Calculated properties

| formula | symmetry | functional | result |
|---|---|---|---|
| CaZn₃O₄ | Amm2 | r²SCAN | conventional cell volume 219.3 Å³; number of atoms in the cell 16; volume per atom 13.71 Å³ |
| double perovskite Ca₂TiSiO₆ | - | PBEsol | conventional cell volume (Z = 4) 406.0 Å³ |
| TbPaSe4 | C2/m | r2SCAN+rVV10 | conventional cell volume 362.4 Å³; number of atoms in the cell 12; volume per atom 30.20 Å³ |
| Si₄GeC₃ | P4̄3m | PBE | conventional cell volume (8 atoms) 103.7 Å³ |